Al2AsGa8P3Sb6 (space group P1, no. 1) was studied in GGA-PBE, where its avg. distance from P to its 4 NNs equals 2.444 Å.